First-principles data

At the r2SCAN+U+rVV10 shifted to the HSE06 gap level, Cl6MnPu in C2/m, monoclinic shows a refractive index at long wavelengths of 2.00, an electronic permittivity of 3.98, a refractive index at 589 nm of 2.22, a birefringence at long wavelengths of 0.289, a birefringence at 589 nm of 0.817 and an onset of direct absorption at 1 per μm of 1.97 eV.
At the r2SCAN+U level, the (010) surface of Sr2Ni(PO4)2 in P21/c (ending in Sr over O) shows a moment within spheres of topmost atoms (Ni) of 1.69 μB.
At the r2SCAN + SOC level, BaGeSr in Pnma, orthorhombic (remark: The undoped crystal's own electrons and holes change the coefficient by 10 μV/K or more up to 10¹⁸ per cm³ at 300 K, up to 10¹⁹ at 600 K and up to 10²⁰ at 900 K, and the second set's often at heavier doping and lower temperature too. Those values, of which some even have their sign reversed, hang on the gap, and on giving electrons and holes the same relaxation time. r2SCAN usually makes a gap too narrow. HSE06 gives these bands a gap of 0.36 eV) shows a undoped conductivity over relaxation time (c, 300 K) of 0.0089 ×10¹⁸ per Ω m s, a undoped conductivity over relaxation time (c, 600 K) of 0.17 ×10¹⁸ per Ω m s and a undoped conductivity over relaxation time (c, 900 K) of 0.60 ×10¹⁸ per Ω m s.
At the r2SCAN+rVV10 level, NaSc5Te8 in C2/m shows an energy above hull of 47 meV/atom, a cohesive energy of 4.40 eV/atom, a density of 4.88 g/cm³ and a formation energy with spin-orbit coupling of -1.377 eV/atom.
At the r2SCAN meta-GGA level, Mg2Pt9V in P4/mmm, tetragonal shows a states at the Fermi level per eV per atom of its element (V 3d) of 1.49 and a states at the Fermi level per eV per atom of its element (Pt 5d) of 0.83.
At the r2SCAN meta-GGA level, La6BiSbS6 in Cm shows a mean distance from the S site to its 4 nearest neighbours of 2.878 Å.
According to r2SCAN meta-GGA, Cu3FePt12 in P4/mmm, tetragonal has a states at the Fermi level per eV per atom of its element (Fe 3d) of 0.81, a states at the Fermi level per eV per atom of its element (Pt 5d) of 0.83 and a states at the Fermi level per eV per atom of its element (Cu 3d) of 0.34.
According to r2SCAN+rVV10, Nb3MoSeS7 in R3m has a bulk modulus of 53 GPa.
At the r2SCAN meta-GGA level, AgCdGaTe3 in C2221, orthorhombic (temperature: 300) shows a lattice thermal conductivity along c at 300 K by the Boltzmann equation in r2SCAN of 2.01 W/(m K).
At the r2SCAN meta-GGA level, Ni3Sc2Sn2 in R3m, rhombohedral shows a bulk modulus of 121 GPa.
At the r2SCAN + SOC level, Hf7TiO16 in P-1 shows a valence spin splitting of 0.00 meV, a valence spin splitting coefficient α of 0.00 eV Å, a conduction spin splitting of 0.00 meV and a conduction spin splitting coefficient α of 0.00 eV Å.
At the r2SCAN shifted to the HSE06 gap level, B5H2InO10 in C2, monoclinic shows a refractive index at 589 nm (nearly perpendicular to the bc plane) of 1.67, a refractive index at 589 nm (at 6° from c) of 1.69 and a refractive index at 589 nm (along b) of 1.72.